Computed values

compound; space group; functional; elastic modulus C33 [GPa]; elastic modulus C44 [GPa]; ν_VRH
tetragonal ZrVGa; I4/mmm; PBEsol; 268.6; 90.71; 0.293